Simulation summary

Within r2SCAN, MoNb6Rh (I4/mmm) is found to have a mean atoms-in-molecules (AIM) basin volume for Nb of 16.4 Å³, a mean atoms-in-molecules (AIM) basin volume for Mo of 18.5 Å³ and a mean atoms-in-molecules (AIM) basin volume for Rh of 20.1 Å³.

VRhSn (F-43m) was studied in r2SCAN, where its occupation n_5p per Sn atom equals 2.9 and its occupied Sn 5p band centre relative to the VBM equals -2.59 eV.

Within r2SCAN, Ga2NiRhSr (I-4m2) is found to have a L* (CIELAB colour) of 79, a color coordinate a* of 1, a CIELAB b* of 5 and a C*ab of 5.

Within r2SCAN, CaPdPtSc (F-43m) is found to have a shear modulus of elasticity of 31.4 GPa, a Young's modulus E of 85.2 GPa, a Poisson's ratio σ of 0.36, a density ρ of 8.41 g/cm^3, a B of 101 GPa and a universal elastic anisotropy (AU) of 0.00.

InNbO4 (P2/c) was studied in PBEsol, where its Voigt–Reuss–Hill shear modulus equals 64.87 GPa, its Hill Young's modulus EH equals 173.2 GPa, its isotropic Poisson ratio (VRH) equals 0.335, its polycrystalline longitudinal elastic wave velocity vl equals 6.468 km s⁻¹ and its transverse wave speed cT in a polycrystalline solid equals 3.225 km s⁻¹.

FeHf2Ni9 (P4/mmm) was studied in r2SCAN, where its electric field gradient Vzz at Hf equals 0.70 ×10²¹ V/m², its ηQ(Hf) equals 0.00, its Hf NQCC (absolute value) equals 56.9 MHz, its highest nuclear quadrupole resonance frequency of hafnium equals 12.2 MHz, its electric field gradient Vzz at Fe equals -0.77 ×10²¹ V/m² and its ηQ(Fe) equals 0.00.

Within HSE06+D3, C4H4N2O3 (P-1) (at 1.5 GPa) is found to have a calculated band-gap energy of 3.67 eV.

Y2Cu2O5 (Pnma) (at 300 K) was studied in r2SCAN, where its median MFP of heat-carrying phonons equals 83 nm, its thermal-conductivity-weighted median phonon group velocity equals 2.9 km s⁻¹ and its thermal-conductivity-weighted median phonon lifetime equals 27 ps.

Within r2SCAN, LaPd4Sn2Sr (P-6m2) is found to have an occupation n_5s per Sn atom of 1.4, a normalized first moment of the occupied Sn 5s projected density of states about EF of -7.86 eV, an occupation n_5p per Sn atom of 3.0 and a normalized first moment of the occupied Sn 5p projected density of states about EF of -2.78 eV.

AsLaO3 (P2_1/c) (at 600 K) was studied in r2SCAN, where its median MFP of heat-carrying phonons equals 14 nm, its thermal-conductivity-weighted median phonon group velocity equals 2.6 km s⁻¹ and its thermal-conductivity-weighted median phonon lifetime equals 4.8 ps.

In2Ni6Sc3 (Im-3m) was studied in r2SCAN, where its dNN(Ni–In) equals 2.54 Å and its dNN(Sc–Ni) equals 2.60 Å.

Within r2SCAN, Pt3Cu2Ga (Cmmm) is found to have a ħω_p of 6.19 eV, a √⟨v_F²⟩ of 8.00 ×10⁵ m/s, a product of electrical resistivity ρ and carrier mean free path λ of 10.8 ×10⁻¹⁶ Ω m², a smallest intraband plasma frequency of 5.39 eV, a largest intraband plasma frequency of 6.97 eV and a resistivity scaling figure of merit ρλ for the best axis of 9.15 ×10⁻¹⁶ Ω m².

a LaSb (100)/PdS (001) junction was studied in r²SCAN+rVV10 (remark: this method failed a lab check: work of separation), where its interface separation energy equals 1.81 J/m^2.

Ag5Br4F2 (C2/m) was studied in r²SCAN+rVV10, where its formation energy equals -0.61 eV/atom.

As2K3S8Sm (C2/c) was studied in r²SCAN+rVV10, where its elastic constant C44 equals 8.0 GPa, its elastic constant C55 equals 14.5 GPa, its elastic constant C66 equals 9.9 GPa, its elastic constant C15 equals 3.8 GPa, its elastic constant C25 equals 2.1 GPa and its elastic constant C35 equals 10.6 GPa.

Within r²SCAN, against HSE06's band edges, a Ni-on-B substitution in B4C (Cm) is found to have a donor level below the CBM of 3.11 eV, an acceptor ionization energy of 1.83 eV and a depth of the defect's deepest level from the nearer band edge of 1.83 eV.